Computed values

Within r²SCAN, MnIr4Ga3 (Pmmm) is found to have an electronic density of states N(E_F) with SO coupling of 0.19 per eV per atom.